Computed values

Formula	Symmetry	Case	Functional	Remark	Result
SrCd2Br6·8H2O	P21212	-	r²SCAN+rVV10	-	field gradient Vzz (Sr) 3.24 ×10²¹ V/m²; field gradient's asymmetry (Sr) 0.43; quadrupole coupling size (Sr) 23.9 MHz; highest NQR line (Sr) 3.92 MHz; field gradient Vzz (Cd) -2.10 ×10²¹ V/m²; field gradient's asymmetry (Cd) 0.41
C₁₇H₁₅BrO	P1̄	-	r²SCAN+rVV10	-	quadrupole coupling size (Br) 535 MHz; highest NQR line (Br) 268 MHz
Y3Mn2Ru4	P-1	-	r2SCAN	-	electrons per atom (filled shells, Y 4d) 2.1; band centre from the Fermi level (filled shells, Y 4d) -2.09 eV; electrons per atom (filled shells, Mn 3d) 5.5; band centre from the Fermi level (filled shells, Mn 3d) -2.90 eV; electrons per atom (filled shells, Ru 4d) 7.4; band centre from the Fermi level (filled shells, Ru 4d) -2.23 eV
BaSnOTe	Pnma	-	r²SCAN+rVV10	-	distance to the next valence band 0.00 eV
FrCu2IBr2	P21/m	-	r²SCAN+rVV10	-	nearest neighbours (Cu–Br) 2.44 Å; nearest neighbours (Cu–I) 2.62 Å; nearest neighbours (Fr–Br) 3.69 Å
barium indate	Pmm2	neutral O monovacancy (V_{O}) (site 2 of 4), 36-atom supercell, referenced to the pure elements	SevenNet-l3i5 (machine-learned potential)	-	formation energy 2.84 eV
ordered GeSe₀.₅S₁.₅	Cm	conduction electrons	r²SCAN + spin-orbit coupling	-	highest power factor over relaxation time (300 K) 3.2 ×10¹⁰ W/(m K² s); highest power factor over relaxation time (600 K) 11 ×10¹⁰ W/(m K² s); highest power factor over relaxation time (900 K) 22 ×10¹⁰ W/(m K² s)
RbPuBrCl₃	C2/m	-	r²SCAN+rVV10 shifted to the HSE06 gap	-	refractive index at 589 nm (at 28° from c) 1.74; refractive index at 589 nm (along b) 1.78; refractive index at 589 nm (at 11° from a) 1.78
Nd₃OsO₇	Cmcm	-	r2SCAN	-	bulk modulus 140 GPa
Fe₃PdP	Pm3̄m	-	PBEsol	without LO-TO splitting	highest zone-center phonon frequency 588 cm-1
L12 TiCo₃	-	(110) in-plane biaxial strain of -2.4%	PBEsol	-	net magnetic moment 0.09 μB/atom
barite-type cesium perchlorate	-	-	r2SCAN	-	static dielectric constant 5.3